Q: What does r²SCAN give for K3Cu3Sb2 in R-3m?
A: The calculated band gap is 1.43 eV.

Q: What does r2SCAN+SOC give for ScPtPd2 in P4/mmm (at 15 gigapascals)?
A: The density of electronic states g(E) within roughly 0.2 eV on either side of the Fermi level is 0.639 states/eV per atom and the avg. Fermi velocity vF is 3.958 10⁵ m/s.

Task: estimate the r²SCAN result for ThRu3B2 in P6/mmm.
Answer: 2p-projected electron count per B site in the occupied bands 2.3 and occupied B 2p band centre relative to EF -3.74 eV

Q: What does r²SCAN give for Ba2SrCu2 in P4/mbm?
A: The R(450 nm) is 46 %, the R(550 nm) is 49 %, the R(633 nm) is 58 % and the R(650 nm) is 60 %.